Sr8CuIn2 (C2/m) was studied in r2SCAN, where its 3d orbital population per Cu atom (occupied states) equals 9.9, its Cu 3d-band center vs. EF (occupied states) equals -2.46 eV, its 5s orbital population per In atom (occupied states) equals 1.7, its In 5s-band center vs. EF (occupied states) equals -5.02 eV, its 5p orbital population per In atom (occupied states) equals 3.8 and its In 5p-band center vs. EF (occupied states) equals -0.89 eV.
Li3DyEr2Te6 (C2/m) was studied in r²SCAN+rVV10 (remark: 4f levels left out), where its energy above hull (E_hull) equals 0.0 meV atom⁻¹, its crystal density equals 6.36 g/cm3 and its ΔHf (incl. SOC) equals -1.501 eV per atom.
CuC4N3 (Ima2) was studied in sX-LDA, where its theoretical direct gap Eg,dir equals 4.269 eV.
MgSb4Te7 (P-3m1) was studied in r²SCAN+rVV10, where its energy spacing of the two uppermost valence bands equals 0.26 eV.
Ba4Mn3HfO12 (R-3m) was studied in r²SCAN+U, where its 5p orbital population per Ba atom (occupied states) equals 5.9, its band center ε_5p − E_VBM of occupied Ba states equals -10.45 eV, its 3d orbital population per Mn atom (occupied states) equals 4.8, its band center ε_3d − E_VBM of occupied Mn states equals -3.62 eV, its 5d orbital population per Hf atom (occupied states) equals 1.9 and its band center ε_5d − E_VBM of occupied Hf states equals -3.01 eV.
Ca3Pt7Si2 (R-3m) was studied in r2SCAN, where its unscreened free-electron (Drude) plasma energy equals 4.56 eV, its smallest principal value of unscreened ħω_p equals 3.48 eV, its plasmonic quality factor −ε1/ε2 at 633 nm equals 0.50, its opaque-surface solar absorptance α_sol equals 36 %, its daylight transmission at 10 nm thickness equals 33 % and its width of the photon-energy range with hyperbolic dispersion equals 0.00 eV.
Within r2SCAN, CrWO4 (P-42_1m) (remark: without scattering by spins) is found to have a lattice contribution to the thermal conductivity along a at 300 K (Boltzmann transport, r2SCAN functional) of 18.80 W m⁻¹ K⁻¹, a κL along b at 300 K (r2SCAN, phonon BTE) of 18.80 W m⁻¹ K⁻¹, a lattice thermal conductivity κL in the c direction at 300 K from the phonon BTE with the r2SCAN functional of 13.61 W m⁻¹ K⁻¹, an isotopically pure average lattice thermal conductivity at 300 K (r2SCAN, BTE) of 17.24 W m⁻¹ K⁻¹ and a lattice thermal conductivity along the most conductive direction at 300 K (BTE, r2SCAN) of 18.80 W m⁻¹ K⁻¹.
Within r2SCAN, Y2FeNiSi4 (Amm2) is found to have a mean Bader effective charge QB of Y of 1.69 e, a mean Bader effective charge QB of Fe of -0.69 e, a mean Bader effective charge QB of Ni of -0.97 e and a mean Bader effective charge QB of Si of -0.43 e.
Within r2SCAN, Cd3SnSF6 (R3m) is found to have an E_f of -2.10 eV per atom.
YAgS2 (R-3m) was studied in r²SCAN+rVV10, where its energy above hull (E_hull) equals 79 meV atom⁻¹, its energy of cohesion equals 4.91 eV per atom and its crystal density equals 4.09 g/cm3.
ZrMg2Ga (I4/mmm) (using the ZrIn2Ga cell parameters) was studied in WC, where its theoretical energy gap equals 0.00 eV.
Within r2SCAN, NiAs2 (Pbca) is found to have a mean Bader effective charge QB of Ni of 0.09 e and a mean Bader effective charge QB of As of -0.04 e.
Tl2(PF6)Cl (R-3m) was studied in r2SCAN, where its 6s orbital population per Tl atom (occupied states) equals 1.9, its band center ε_6s − E_VBM of occupied Tl states equals -2.81 eV, its 6p orbital population per Tl atom (occupied states) equals 0.4, its band center ε_6p − E_VBM of occupied Tl states equals -2.71 eV, its 3p orbital population per P atom (occupied states) equals 0.8 and its band center ε_3p − E_VBM of occupied P states equals -7.80 eV.
FeSi2O5 (Cccm) was studied in r²SCAN+U, where its maximum local magnetic moment equals 3.32 Bohr magnetons, its magnetisation μ0M equals 0.00 T and its energy by which FM order is favored over the best competing order equals -39 meV per magnetic atom.
Sr2TbAlSe5 (Cmc2_1) was studied in r²SCAN+rVV10 (remark: 4f levels left out), where its energy above hull (E_hull) equals 8 meV atom⁻¹ and its crystal density equals 5.22 g/cm3.
Pm2O3 (Ia-3) (at 600 K) was studied in r2SCAN, where its median free path ℓ of the phonons that carry heat equals 69 nm, its median vg (heat carriers) equals 2.7 km s⁻¹ and its median lifetime of the phonons responsible for heat conduction equals 21 ps.
Within r2SCAN, TlCu4S3 (P4/mmm) is found to have a cell volume per atom of 17.5 A^3/atom.
Ti3Ni3Sb4 (I-43d) was studied in r2SCAN, where its crystal density equals 7.68 g/cm3, its energy relative to competing phases equals 181 meV atom⁻¹ and its energy of cohesion equals 4.25 eV per atom.
Within PET-MAD-S 1.6 (machine-learned potential), Cs2Y2CaMgSe6 (Amm2) is found to have a min. optical phonon freq. at Γ (imag. as negative) of 28.12 cm-1.
Within r²SCAN+U, Be3Mn4Si3O12Se (P-43n) is found to have a bulk-to-shear modulus ratio of 2.60, a longitudinal wave speed cL of 7.29 km s⁻¹, a shear-wave speed cs of 3.68 km s⁻¹, a Debye sound velocity vD of 4.12 km s⁻¹, a Debye characteristic temperature of 526 K and an amorphous limit of the lattice thermal conductivity of 1.5 W m⁻¹ K⁻¹.
The complex formed by a beryllium-for-gallium substitution and an antimony-site vacancy (Be_Ga–V_Sb) in cubic GaSb was studied in r2SCAN, where its metastable (2+/+) double donor level above the valence band equals 0.02 eV and its metastable acceptor ionization energy (0/-) equals 0.42 eV.
zinc-blende MgSe (F-43m) (+2.25% shear strain between [001] and [110]) was studied in PBEsol+D3, where its electron effective mass equals 0.19 m_e.
Ba3CaMg8 (R3m) was studied in r2SCAN, where its E_f equals -0.09 eV per atom.
MgIr2Zn3Ge2 (P3m1) was studied in r2SCAN, where its interband imaginary permittivity ε″ at 0.5 eV equals 15, its interband imaginary permittivity ε″ at 0.75 eV equals 13, its interband imaginary permittivity ε″ at 1 eV equals 7.9, its interband imaginary permittivity ε″ at 1.25 eV equals 10, its interband imaginary permittivity ε″ at 1.5 eV equals 13 and its interband imaginary permittivity ε″ at 2 eV equals 12.